* C20H15AuN2Sn [C2/c]: r²SCAN+rVV10 shear modulus 5.0 GPa, Young's modulus 13.6 GPa, Poisson ratio 0.35, density 2.22 g/cm³, hydrostatic bulk modulus 13.6 GPa, universal anisotropy index 4.2
* nickel platinum boride (Ni$_6$PtB$_3$) [P2$_1$/m]: r2SCAN permittivity at 633 nm (ε1) -4.6, permittivity at 633 nm (ε2) 20
* rubidium silver hafnium selenide (Rb$_2$Ag$_2$HfSe$_4$) [C222]: HSE06 calculated smallest direct gap 3.040 eV
* sodium manganese neptunium selenide (Na$_2$MnNpSe$_4$) [P2/m]: r2SCAN nearest neighbours (Mn–Se) 2.77 Å, nearest neighbours (Np–Se) 2.79 Å, nearest neighbours (Na–Se) 2.98 Å